Calculations on Vac_In in monoclinic In2Te2Se (Cc, No. 9) (4a site (0, 0.09, 0), most favorable growth conditions for the defect) with r2SCAN+rVV10 with HSE06 band edges yield a formation energy in the +1 charge state with the Fermi level at the valence band maximum of 1.37 eV, a formation energy in the 0 charge state with the Fermi level at the valence band maximum of 1.98 eV, a formation energy in the -1 charge state with the Fermi level at the valence band maximum of 2.30 eV, a formation energy in the -2 charge state with the Fermi level at the valence band maximum of 3.85 eV and a formation energy in the -3 charge state with the Fermi level at the valence band maximum of 5.06 eV.
Calculations on rhombohedral TaRh3 (R-3m, No. 166) with r2SCAN yield a DOS at the Fermi level (SOC included) of 0.50 per eV per atom and an E_coh (SOC) of 6.45 eV/atom.
Calculations on delafossite silver indium oxide with r2SCAN + SOC (remark: The undoped crystal's own electrons and holes change the coefficient by 10 μV/K or more up to 10¹⁸ per cm³ at 600 K and up to 10¹⁹ at 900 K, and the second set's often at heavier doping and lower temperature too. Those values, of which some even have their sign reversed, hang on the gap, and on giving electrons and holes the same relaxation time. r2SCAN usually makes a gap too narrow. HSE06 gives these bands a gap of 1.61 eV) yield a thermopower S (undoped, a direction, 600 K) of -236 uV/K, a thermopower S (undoped, a direction, 900 K) of -139 uV/K, an intrinsic Seebeck coefficient along the c axis at 600 K of -423 uV/K and an intrinsic Seebeck coefficient along the c axis at 900 K of -296 uV/K.
With LDA, we obtain for tetragonal Sc2RuIr (P4/mmm, No. 123) (remark: doubtful: it includes the strain energy of another functional's geometry) an energy relative to the composition-weighted average of ScIr and ScRu in their Pm-3m forms of -41.64 meV atom⁻¹.